Calculated properties

| compound | space group | method | result |
|---|---|---|---|
| MnTlO₃ | C2/c, no. 15 | r2SCAN+U | largest spin moment within a sphere 3.35 μB; best other order less best altermagnet -483 meV per magnetic atom |
| Cd₅OSe₄ | I4̄m2, no. 119 | r2SCAN meta-GGA | bulk modulus 59 GPa |